Simulation summary

r2SCAN+U run on monoclinic SrLaMnNbO6 in Pc, No. 7 finished: total magnetization = 0.00 μB per formula unit
PBEsol run on tetragonal Mn2CoNi in P4/mmm, No. 123 finished: total magnetization = 8.73 μB per formula unit
LDA run on hexagonal LiVNBr in P-6m2, No. 187 finished: total magnetization = 0.36 μB per formula unit
HSE06 run on tetragonal Zn3CoFe8O16 in P-4m2, No. 115 finished: total magnetization = 0.00 μB per formula unit
PBE+U run on Li2Ag4CoO4 in P42/nmc (remark: another spin order may be lower) finished: total magnetization = 3.09 μB per formula unit
r2SCAN run on trigonal NiCu2Al3 in P-3m1, No. 164 finished: total magnetization = 0.00 μB per formula unit
PBE run on orthorhombic ScCoGa in Pnma, No. 62 finished: total magnetization = 0.00 μB per formula unit
r2SCAN+rVV10 run on TaO2F in Cc finished: total magnetization = 0.00 μB per formula unit